When InCdSr in Imm2, no. 44 is calculated with N12, the conventional cell volume (12 atoms) is 342.1 Å³.

When PdAl2 in Fm-3m is calculated with DFT-HSE06, the conventional cell volume (12 atoms) is 205.8 Å³ and the volume per atom is 17.15 Å³.